Calculated properties

- lanthanum iridium selenide (LaIr4Se8) (R-3m, No. 166): r2SCAN width of the hyperbolic region 0.00 eV, avg. Im ε_inter for λ from 800 to 2500 nm 4.3
- YRuRhGa2 intermetallic (I-4m2, No. 119): r2SCAN width of the hyperbolic region 0.00 eV, avg. Im ε_inter for λ from 800 to 2500 nm 47
- MgIn2Ga4 intermetallic (Cmmm, No. 65): r2SCAN width of the hyperbolic region 0.00 eV, avg. Im ε_inter for λ from 800 to 2500 nm 88
- PdSbAs2 (C2/m): r2SCAN width of the hyperbolic region 0.00 eV, avg. Im ε_inter for λ from 800 to 2500 nm 34
- YScMg2Ag4 intermetallic (R-3m, No. 166): r2SCAN width of the hyperbolic region 0.00 eV, avg. Im ε_inter for λ from 800 to 2500 nm 26
- strontium platinum iridium nitride (Sr2PtIrN2) (Pmmm, No. 47): r2SCAN width of the hyperbolic region 1.60 eV, avg. Im ε_inter for λ from 800 to 2500 nm 9.8
- strontium platinum aluminum germanide (Sr2Pt3Al4Ge) (P-4m2, No. 115): r2SCAN width of the hyperbolic region 0.00 eV, avg. Im ε_inter for λ from 800 to 2500 nm 35
- lanthanum gallium germanide (La4Ga2Ge5) (P2/m, No. 10): r2SCAN width of the hyperbolic region 0.00 eV, avg. Im ε_inter for λ from 800 to 2500 nm 31
- LaY4Pd5 intermetallic (P4/mmm, No. 123): r2SCAN width of the hyperbolic region 0.00 eV, avg. Im ε_inter for λ from 800 to 2500 nm 15
- Zr6RuAs2 (P-62m): r2SCAN width of the hyperbolic region 0.00 eV, avg. Im ε_inter for λ from 800 to 2500 nm 40
- V2Rh9Zn intermetallic (P4/mmm, No. 123): r2SCAN width of the hyperbolic region 0.00 eV, avg. Im ε_inter for λ from 800 to 2500 nm 77
- Pd2CuAl intermetallic (P4/mmm, No. 123): r2SCAN width of the hyperbolic region 0.00 eV, avg. Im ε_inter for λ from 800 to 2500 nm 43